First-principles data

## Be2TeSe in I-42d, #122, As(Se) defect
r2SCAN with HSE06 band edges results
(0/−1) CTL above the VBM: 0.73 eV
(0/−1) CTL below the CBM: 2.23 eV

## HfZr in Pmma
r2SCAN results
average Bader volume of Hf: 25.2 Å3
average Bader volume of Zr: 20.6 Å3

## ZnGa4As4S in R3m, #160, (11-20) face, 7.9-Å-thick slab
mBEEF results
E_vac − E_CBM: 3.95 eV

## TiSi2O6 in Pbca, #61
r2SCAN results
energy above the convex hull: 57 meV/atom
cohesive energy (E_coh): 6.52 eV per atom
ρ: 2.62 g/cm^3